DFT results

Task: estimate the r2SCAN+rVV10 result for CdI2-type SiS2.
Answer: unit-cell volume (Z = 1) 54.96 Å³ and volume per atom 18.32 Å³

Q: What does LDA give for Mg2NaRbAs2 (space group P4mm)?
A: The unit cell volume (6 atoms) is 150.6 Å³.

Q: What does r2SCAN give for stannite CdAg2GeSe4 (space group I-42m)?
A: The volume of the unit cell is 423.2 Å³ and the number of atoms in the cell is 16.

Task: estimate the SevenNet-0 (machine-learned potential) result for ZnMg3Se3Te (space group Pmm2).
Answer: unit-cell volume (8 atoms) 221.4 Å³